formula	symmetry	system	functional	remark	result	experiment
Ca2CrO3(PO4)	Cm	-	r2SCAN+U	-	electric field gradient (EFG) V_zz at calcium nuclei 2.64 ×10²¹ V/m²; (V_xx − V_yy)/V_zz at the Ca site 0.86; size of the Ca NMR quadrupolar coupling C_Q 2.61 MHz; max. NQR freq. (Ca) 0.515 MHz; electric field gradient (EFG) V_zz at chromium nuclei 8.20 ×10²¹ V/m²; (V_xx − V_yy)/V_zz at the Cr site 0.53	-
LaPt3Au9	#12	-	r2SCAN meta-GGA	-	bare Drude plasma energy 4.08 eV; smallest principal value of unscreened ħω_p 3.36 eV; −ε′/ε″ (633 nm) 0.10; absorptance averaged over the solar spectrum in the opaque limit 40 %; visible transmittance T_vis at a film thickness of 10 nm 23 %; spectral width of the hyperbolic regime 0.00 eV	-
ZrFeSn2	#65	-	r2SCAN meta-GGA	-	volume per atom 19.9 Å³ per atom	-
AgNiSbS3	#19	substitutional strontium on the silver site (SrAg)	r2SCAN with HSE06 band edges	-	donor level (+1/0) above E_v 1.68 eV; donor level (+1/0) below E_c 0.04 eV	-
glassy Hf37.8O35.5N26.7	-	-	r2SCAN+rVV10	a learned potential made the glass	dielectric constant (electronic part) 5.79; ε_s 26.1	-
Zn2Ni3O8	P63mc	at 300 K	r2SCAN+U	-	wavenumber below which modes carry 50% of the heat in a polycrystal with 100 nm grains 92 cm-1; wavenumber below which modes carry 90% of the heat in a polycrystal with 100 nm grains 328 cm-1	-
kesterite CZTS	-	-	OFR2	-	unit-cell parameter a 5.387 Å; lattice constant c 10.778 Å	a = 5.427, c = 10.84 Å (kesterite)
Zr2Zn3Al2Sn	#22	-	DFT-LDA	-	DOS within ~0.4 eV of E_F 0.265 states/eV per atom	-
vacancy-ordered double perovskite Cs2PtCl6	Fm-3m	-	r2SCAN and r2SCAN+rVV10	-	highest polar longitudinal optical phonon frequency 330 cm-1	-
Ti15VO24	#1	-	r2SCAN+U	-	stiffness matrix element C24 2.6 GPa; stiffness matrix element C25 -4.6 GPa; stiffness matrix element C26 -2.0 GPa; stiffness matrix element C34 -0.2 GPa; stiffness matrix element C35 -2.7 GPa; stiffness matrix element C36 -3.2 GPa	-
La5PdGa2	#55	-	r2SCAN meta-GGA	-	mean atoms-in-molecules (AIM) charge on La 1.08 e; mean atoms-in-molecules (AIM) charge on Pd -1.89 e; mean atoms-in-molecules (AIM) charge on Ga -1.74 e	-
Ba3In2O5F2	#139	-	r2SCAN meta-GGA	-	static dielectric constant ε_0 22.5	-
white tin (tin)	-	under biaxial strain of +1.6% in the (100) plane	r2SCAN meta-GGA	-	lattice constant c 3.256 Å; theoretical density 7.060 g/cm³; average nearest-neighbour interatomic distance 3.044 Å; shortest Sn–neighbor distance in the first coordination shell 3.044 Å; d_max from Sn to its first coordination shell 3.256 Å; strain perpendicular to the (100) plane -1.901 %	unstrained Sn (A5, I41/amd): density = 7.3 g/cm³ (298 K); unstrained Sn (β-Sn, I41/amd): a = 5.83, c = 3.182 Å (polycrystal, matrix phase in melt-spun Sn-3.5Ag alloy, X-ray diffraction)
Hf2ZrAuN	#123	-	r2SCAN meta-GGA	-	N(E_F) with SOC 0.53 per eV per atom	-
CuGaSe2(103) covered by AgAlS2(103)	-	-	r2SCAN+rVV10	-	interfacial separation energy per unit area 1.69 J m-2; d_min across the interface 2.29 Å; potential energy step across the interfacial dipole layer 0.61 eV	-
SrRuSn4	#140	-	r2SCAN meta-GGA	metallic, and in good metals electrons carry most of the heat	Pugh's ratio B/G 1.59; longitudinal sound velocity 3.74 km/s; transverse sound velocity 2.19 km/s; mean acoustic wave velocity 2.43 km/s; Debye temp. 241 K; glass limit of κ_lat 0.50 W/m·K	-